1. Rb4Cu2BiSb [Amm2]: r²SCAN+rVV10 shifted to the HSE06 gap calculated onset above band gap 0.61 eV, onset of direct absorption at 10 per μm 2.34 eV, direct absorption at 589 nm 1.7 per μm, efficiency of an ideal solar cell 0.5 μm thick by direct absorption 16.1 %
2. CaBiCrO5 [P21/c]: r²SCAN+U shifted to the HSE06 gap calculated onset above band gap 0.07 eV, onset of direct absorption at 10 per μm 2.37 eV, direct absorption at 589 nm 0.00 per μm, efficiency of an ideal solar cell 0.5 μm thick by direct absorption 9.7 %
3. Bi2SnS4 [C2/m]: r²SCAN shifted to the HSE06 gap + SOC calculated onset above band gap 0.29 eV, onset of direct absorption at 10 per μm 1.38 eV, direct absorption at 589 nm 20 per μm, efficiency of an ideal solar cell 0.5 μm thick by direct absorption 6.5 %
4. Ga2ZrI6 [R-3]: r²SCAN+rVV10 shifted to the HSE06 gap calculated onset above band gap 0.05 eV, onset of direct absorption at 10 per μm 1.84 eV, efficiency of an ideal solar cell 0.5 μm thick by direct absorption 27.5 %
5. Bi2SnSe4 [R-3m]: r²SCAN+rVV10 shifted to the HSE06 gap calculated onset above band gap 0.40 eV, onset of direct absorption at 10 per μm 1.46 eV, direct absorption at 589 nm 43 per μm, efficiency of an ideal solar cell 0.5 μm thick by direct absorption 19.4 %
6. NaBa2CuO4 [P4/mmm]: r²SCAN shifted to the HSE06 gap calculated onset above band gap 0.60 eV, onset of direct absorption at 10 per μm 3.07 eV, direct absorption at 589 nm 0.00 per μm, efficiency of an ideal solar cell 0.5 μm thick by direct absorption 7.4 %
7. LiInSn2Br6 [R3]: r²SCAN+rVV10 shifted to the HSE06 gap calculated onset above band gap 0.12 eV, onset of direct absorption at 10 per μm 3.16 eV, direct absorption at 589 nm 0.00 per μm, efficiency of an ideal solar cell 0.5 μm thick by direct absorption 13.1 %
8. Rb3AgPu2S6 [C2/m]: r²SCAN+rVV10 shifted to the HSE06 gap calculated onset above band gap 0.07 eV, direct absorption at 589 nm 19 per μm, efficiency of an ideal solar cell 0.5 μm thick by direct absorption 31.5 %
9. NaCr2ThO8 [I-4m2]: r²SCAN+U shifted to the HSE06 gap calculated onset above band gap 0.19 eV, onset of direct absorption at 10 per μm 2.38 eV, direct absorption at 589 nm 0.00 per μm, efficiency of an ideal solar cell 0.5 μm thick by direct absorption 10.4 %
10. NaGeOsO5 [C2/c]: r²SCAN shifted to the HSE06 gap calculated onset above band gap 0.07 eV, onset of direct absorption at 10 per μm 2.43 eV, direct absorption at 589 nm 0.00 per μm, efficiency of an ideal solar cell 0.5 μm thick by direct absorption 14.2 %
11. KAg2VCl6 [R3]: r²SCAN+U+rVV10 shifted to the HSE06 gap calculated onset above band gap 0.04 eV, onset of direct absorption at 10 per μm 4.49 eV, direct absorption at 589 nm 0.00 per μm, efficiency of an ideal solar cell 0.5 μm thick by direct absorption 12.4 %
12. KCeAgS3 [Cmcm]: r²SCAN+rVV10 shifted to the HSE06 gap calculated onset above band gap 0.19 eV, onset of direct absorption at 10 per μm 2.30 eV, direct absorption at 589 nm 0.39 per μm, efficiency of an ideal solar cell 0.5 μm thick by direct absorption 17.9 %
13. Ba2GeSb2 [P21/c]: r²SCAN+rVV10 shifted to the HSE06 gap calculated onset above band gap 0.41 eV, onset of direct absorption at 10 per μm 1.50 eV, direct absorption at 589 nm 39 per μm, efficiency of an ideal solar cell 0.5 μm thick by direct absorption 16.2 %
14. Fe2SbBr8 [C2/m]: r²SCAN+U+rVV10 shifted to the HSE06 gap calculated onset above band gap 0.11 eV, onset of direct absorption at 10 per μm 0.63 eV, direct absorption at 589 nm 0.90 per μm, efficiency of an ideal solar cell 0.5 μm thick by direct absorption 10.8 %
15. Ba6RhAs2I3 [C2/m]: r²SCAN+rVV10 shifted to the HSE06 gap calculated onset above band gap 0.06 eV, onset of direct absorption at 10 per μm 2.22 eV, direct absorption at 589 nm 4.1 per μm, efficiency of an ideal solar cell 0.5 μm thick by direct absorption 22.1 %
16. NpI4 [C2/c]: r²SCAN+rVV10 shifted to the HSE06 gap calculated onset above band gap 0.05 eV, onset of direct absorption at 10 per μm 2.26 eV, direct absorption at 589 nm 7.3 per μm, efficiency of an ideal solar cell 0.5 μm thick by direct absorption 28.7 %
17. BaSr2Bi2 [P-3m1]: r²SCAN shifted to the HSE06 gap + SOC calculated onset above band gap 0.23 eV, onset of direct absorption at 10 per μm 1.61 eV, direct absorption at 589 nm 25 per μm, efficiency of an ideal solar cell 0.5 μm thick by direct absorption 26.7 %
18. C16H14O7 [P-1]: r²SCAN+rVV10 shifted to the HSE06 gap calculated onset above band gap 0.03 eV, onset of direct absorption at 10 per μm 2.61 eV, direct absorption at 589 nm 0.00 per μm, efficiency of an ideal solar cell 0.5 μm thick by direct absorption 6.9 %
19. NaCrHfS4 [P2/m]: r²SCAN shifted to the HSE06 gap calculated onset above band gap 0.12 eV, onset of direct absorption at 10 per μm 2.64 eV, direct absorption at 589 nm 0.00 per μm, efficiency of an ideal solar cell 0.5 μm thick by direct absorption 16.2 %
20. Li3Tc2O6 [C2/m]: r²SCAN shifted to the HSE06 gap calculated onset above band gap 0.09 eV, onset of direct absorption at 10 per μm 0.67 eV, direct absorption at 589 nm 19 per μm, efficiency of an ideal solar cell 0.5 μm thick by direct absorption 12.6 %
21. Tl2HfO3 [P21/m]: r²SCAN+rVV10 shifted to the HSE06 gap calculated onset above band gap 0.35 eV, onset of direct absorption at 10 per μm 2.47 eV, direct absorption at 589 nm 0.00 per μm, efficiency of an ideal solar cell 0.5 μm thick by direct absorption 12.0 %
22. RbNiCr2O8 [P-3]: r²SCAN+U shifted to the HSE06 gap calculated onset above band gap 0.06 eV, onset of direct absorption at 10 per μm 2.43 eV, direct absorption at 589 nm 2.1 per μm, efficiency of an ideal solar cell 0.5 μm thick by direct absorption 20.1 %
23. K2Pb2TeS2 [C2/m]: r²SCAN+rVV10 shifted to the HSE06 gap calculated onset above band gap 0.45 eV, onset of direct absorption at 10 per μm 2.14 eV, efficiency of an ideal solar cell 0.5 μm thick by direct absorption 19.3 %
24. ZnV3O8 [Cm]: r²SCAN+U shifted to the HSE06 gap calculated onset above band gap 0.23 eV, onset of direct absorption at 10 per μm 1.92 eV, efficiency of an ideal solar cell 0.5 μm thick by direct absorption 21.0 %
25. NaYIn4S8 [R3m]: r²SCAN shifted to the HSE06 gap calculated onset above band gap 0.37 eV, onset of direct absorption at 10 per μm 3.07 eV, direct absorption at 589 nm 3.0 per μm, efficiency of an ideal solar cell 0.5 μm thick by direct absorption 24.3 %
26. MgZn4Co6O16 [Cm]: r²SCAN+U shifted to the HSE06 gap calculated onset above band gap 0.29 eV, onset of direct absorption at 10 per μm 2.39 eV, direct absorption at 589 nm 2.3 per μm, efficiency of an ideal solar cell 0.5 μm thick by direct absorption 22.4 %
27. AgBiSnSe3 [P21/m]: r²SCAN+rVV10 shifted to the HSE06 gap calculated onset above band gap 0.15 eV, onset of direct absorption at 10 per μm 1.79 eV, direct absorption at 589 nm 45 per μm, efficiency of an ideal solar cell 0.5 μm thick by direct absorption 28.2 %
28. Na3PaPu2N6 [C2/m]: r²SCAN shifted to the HSE06 gap calculated onset above band gap 0.00 eV, onset of direct absorption at 10 per μm 1.37 eV, efficiency of an ideal solar cell 0.5 μm thick by direct absorption 33.6 %
29. YCuS2 [P-421m]: r²SCAN shifted to the HSE06 gap calculated onset above band gap 0.27 eV, onset of direct absorption at 10 per μm 3.08 eV, direct absorption at 589 nm 0.00 per μm, efficiency of an ideal solar cell 0.5 μm thick by direct absorption 9.3 %
30. BaSnS2 [Pmc21]: r²SCAN+rVV10 shifted to the HSE06 gap calculated onset above band gap 0.14 eV, onset of direct absorption at 10 per μm 1.87 eV, direct absorption at 589 nm 10 per μm, efficiency of an ideal solar cell 0.5 μm thick by direct absorption 27.9 %
31. RbK2UF6 [R3]: r²SCAN+U shifted to the HSE06 gap calculated onset above band gap 1.77 eV, onset of direct absorption at 10 per μm 3.85 eV, direct absorption at 589 nm 0.24 per μm, efficiency of an ideal solar cell 0.5 μm thick by direct absorption 6.3 %
32. As2Se2S [R-3m]: r²SCAN+rVV10 shifted to the HSE06 gap calculated onset above band gap 0.21 eV, onset of direct absorption at 10 per μm 1.39 eV, direct absorption at 589 nm 63 per μm, efficiency of an ideal solar cell 0.5 μm thick by direct absorption 24.7 %